Computed values

Calculations on Y2VO4(PO4) (space group I-4m2) with r²SCAN yield a strongest Raman line of 927 cm-1, a strongest Raman line percent of area of 25, a strongest Raman line efficiency of 130 ×10⁻⁹ per cm per sr, a total Raman efficiency of 510 ×10⁻⁹ per cm per sr and a mean electronic permittivity of 3.55.
With r²SCAN+rVV10, we obtain for C10H11CoNO8 (space group P21) an electron mass within layers of 24 m_e, an electron density of states mass of 14 m_e, an effective density of conduction states at 300 K of 1.3e+21 per cm³, a distance to the next conduction band of its spin of 0.10 eV, a hole mass of 18 m_e and a hole mass within layers of 12 m_e.
With BEEF-vdW, we obtain for ZnMoBa2N (space group P4/mmm) a net magnetic moment of 0.34 μB/atom.
Calculations on BiSr4AsO (space group I4mm) with strained cells' stresses (r²SCAN+rVV10) yield a longitudinal modulus, as AMSET was given it of 85 GPa.
Calculations on NiErB4 (space group Pbam) with r²SCAN yield an elastic constant (C44) of 115 GPa, an elastic constant (C55) of 124 GPa and an elastic constant (C66) of 214 GPa.
Calculations on ordered Hg0.5Zn0.5SnSb2 (space group I-4) with r²SCAN+D3(BJ)-ATM yield a formation energy of -0.03 eV/atom.
Calculations on Cr5(PO4)4 (space group P-1) with r²SCAN+U and HSE06 yield a static dielectric constant of 7.4.
Calculations on the C_O defect in pyrite-type SnO2 (space group Pa-3) with r²SCAN with HSE06 band edges (remark: further charges may be stable) yield a transition level above valence band (+4/+3) of 2.48 eV, a transition level below conduction band (+4/+3) of 0.09 eV, a transition level above valence band (+3/+2) of 2.52 eV, a transition level below conduction band (+3/+2) of 0.05 eV, a transition level above valence band (+2/+1) of 2.54 eV and a transition level below conduction band (+2/+1) of 0.02 eV.
Calculations on ordered Ta0.5Nb0.5B2 (space group Immm) with HSE yield a density of states within about 0.4 eV of the Fermi level of 0.268 states/eV per atom.
Calculations on LaSrSe2F (space group P4/nmm) with r²SCAN+rVV10 yield a mean electron effective mass of 0.44 m_e.
With MACE-MPA-0 (machine-learned potential), we obtain for PtMo3Nb4 (space group Pmmm) a lowest optical phonon at the zone centre (negative if imaginary) of 80.78 cm⁻¹.
With r²SCAN0, we obtain for CoAlO3 (space group R3c) a volume of 8.3 Å³/atom.